DFT results

ZnSO4·H2O in C2/c by DD-RSH-CAM => bandgap calculated with the DD-RSH-CAM functional 9.53 eV